First-principles data

When orthorhombic ordered Ta0.75Nb0.25N (space group Pmm2, #25) is calculated with GAM, the calculated band gap E_g is 0.00 eV.
We ran HSE on Ge2As2Se5 (space group P-3m1) and found that its calculated band gap E_g is 0.70 eV.
When BaSrSn (space group F-43m) is calculated with HSE, the calculated band gap E_g is 0.71 eV.
We ran r2SCAN-L on Zr3NbTi2Ge4 (space group Amm2) (+1.6% biaxial strain in the (100) plane) and found that its calculated band gap E_g is 0.00 eV.
We ran HISS on trigonal HfPt2Se5Te (space group P3m1, #156) (biaxial ε_∥ = -0.8%, (0001) plane) and found that its calculated band gap E_g is 0.56 eV.
We ran HSE on triclinic C6H10INO2 (space group P-1, #2) and found that its calculated band gap E_g is 4.86 eV.
When tetragonal Cu3Ag (space group I4/mmm, #139) (cell parameters taken from Cu3In) is calculated with HSE, the calculated band gap E_g is 0.00 eV.
When cubic Sr2MnZrO6 (space group Fm-3m, #225) is calculated with GW (G₀W₀@r2SCAN), the calculated band gap E_g is 3.67 eV.
When monoclinic TlCuTiS3 (space group P21/m, #11) is calculated with HSE, the calculated band gap E_g is 1.03 eV.
We ran HSE on monoclinic YbFe2O4 (space group C2/m, #12) and found that its calculated band gap E_g is 0.00 eV. In the lab, YbFe2O4 (R-3m) shows an optical gap of 0.1 eV (approximate, linear extrapolation of absorption edge, epitaxial film on YSZ, optical absorption).
We ran r2SCAN+rVV10 on trigonal Ba2NiAg3Si2 (space group P3m1, #156) and found that its calculated band gap E_g is 0.00 eV.
When Nb6PtC4 (space group Cmcm) is calculated with r²SCAN, the calculated band gap E_g is 0.00 eV.
When trigonal KNa2H3 (space group P-3m1, #164) is calculated with r²SCAN, the calculated band gap E_g is 3.98 eV.
We ran HSE on hexagonal PrAuSn (space group P63mc, #186) (cell parameters taken from PrAuGe) and found that its calculated band gap E_g is 0.00 eV.
We ran HSE on Gd5V2O12 (space group C2) and found that its calculated band gap E_g is 2.74 eV.
When orthorhombic Ca3Pt2Au(100) surface (space group Cmmm, #65) (7.4 Å thin film) is calculated with r²SCAN, the calculated band gap E_g is 0.00 eV.
When tetragonal Y2Rh3CuSi4 (space group P-4m2, #115) is calculated with r²SCAN, the calculated band gap E_g is 0.00 eV.
When monoclinic CsRb2Sn2F7 (space group C2/m, #12) is calculated with HSE, the calculated band gap E_g is 4.18 eV.
When trigonal Tl2AgAlCl6 (space group P-3m1, #164) is calculated with r2SCAN+rVV10, the calculated band gap E_g is 3.66 eV.
When a random alloy of MoSe1.943O0.057 (space group R3m) is calculated with HSE, the calculated band gap E_g is 1.44 eV.
We ran GGA-PBEsol on zinc-blende ZnS (space group F-43m) (-2% uniaxial strain along [001]) and found that its calculated band gap E_g is 2.05 eV. Experiment gives unstrained ZnS (zinc blende, F-43m) a band gap of 3.68 eV (direct, bulk).
When FrTlBr2 (space group R-3m) is calculated with r2SCAN+rVV10, the calculated band gap E_g is 3.31 eV.
When rock-salt CaSe (space group Fm-3m, #225) (based on the r²SCAN-rVV10 crystal structure) is calculated with r2SCANh, the calculated band gap E_g is 3.06 eV. In experiments on CaSe (Fm-3m), the band gap is 3.85 eV (NaCl structure, 2 K, indirect, X-Gamma).
We ran r2SCAN+rVV10 on monoclinic Sn3PtSSe7 (space group Cm, #8) and found that its calculated band gap E_g is 0.71 eV.
We ran GGA-PBEsol on ZrNbNi2Ge2 (space group Pmn21) and found that its calculated band gap E_g is 0.00 eV.
When rhombohedral SnGe4S3Te2 (space group R3m, #160) (biaxial ε_∥ = +2.4%, (0001) plane) is calculated with TPSS, the calculated band gap E_g is 0.63 eV.
When orthorhombic LiAgSc2S4 (space group Imma, #74) is calculated with r²SCAN, the calculated band gap E_g is 1.29 eV.
We ran r2SCANh on LiGaSSe (space group I212121) (-2% biaxial strain in the (010) plane) and found that its calculated band gap E_g is 3.85 eV.
We ran HSE on monoclinic Rb3Sm2HoTe6 (space group C2/m, #12) (remark: 4f levels left out) and found that its calculated band gap E_g is 1.92 eV.
We ran r²SCAN on cubic Nb6MoIn (space group Pm-3, #200) and found that its calculated band gap E_g is 0.00 eV.
When triclinic In2H2SeS (space group P1, #1) (superlattice with 1/1 periodicity) is calculated with r2SCAN+D3(BJ), the calculated band gap E_g is 1.90 eV.
When tetragonal Ba3In2F12 (space group P4/mbm, #127) is calculated with HSE, the calculated band gap E_g is 7.05 eV.